Calculations on tetragonal Rb<sub>2</sub>AgTeH (P4/mmm, No. 123) with r2SCAN+rVV10 yield a unit cell volume (Z = 1) of 146.3 Å³.

Calculations on InGaAs2 (P1) with GGA-PBE yield a unit cell volume of 319.0 Å³ and a number of formula units Z of 3.

Calculations on tetragonal ScCdPt<sub>2</sub>In<sub>2</sub> (P-4m2, No. 115) with r2SCAN+SOC yield a unit-cell volume (6 atoms) of 130.7 Å³.

With r²SCAN, we obtain for orthorhombic V<sub>3</sub>Cu<sub>2</sub> (Fmmm, No. 69) a conventional cell volume (20 atoms) of 250.8 Å³ and a volume per atom of 12.54 Å³.

Calculations on tetragonal MnCoAl<sub>2</sub> (P4/mmm, No. 123) with SevenNet-0 (machine-learned potential) yield a conventional cell volume (4 atoms) of 48.64 Å³ and a volume per atom of 12.16 Å³.

With PET-MAD-S 1.6 (machine-learned potential), we obtain for rhombohedral AlSiP (R3m, No. 160) a volume of the conventional unit cell (hexagonal axes, Z = 6) of 370.3 Å³.

Calculations on tetragonal MgCd<sub>4</sub>Te<sub>5</sub> (I-4m2, No. 119) with MS2 yield a cell volume of 686.6 Å³, a number of formula units Z of 2 and a volume per atom of 34.33 Å³.

With r²SCAN, we obtain for monoclinic Co<sub>3</sub>NiSi<sub>2</sub> (P2<sub>1</sub>/m, No. 11) a unit-cell volume (Z = 2) of 125.6 Å³.